Calculated properties

When Al$_{5}$AsGaP$_{5}$ [P3m1] is calculated with PET-OMat-S (machine-learned potential), the atomic volume is 21.3 Å3/atom.